compound & symmetry & method & result \\
\hline
ScZrO & P4/nmm, #129 & HSE06 & cell volume V (6 atoms) 91.16 Å³ \\
ZnScN & Pbcm, #57 & r²SCAN & cell volume V (Z = 24) 884.2 Å³; volume per atom 12.28 Å³ \\
Sr2IrO4 & P4/mmm, #123 & MACE-MPA-0 (machine-learned potential) & cell volume V (Z = 1) 117.2 Å³ \\
CsKAgBiI6 & F-43m, #216 & PBEsol & cell volume V 1691 Å³; number of formula units Z 4 \\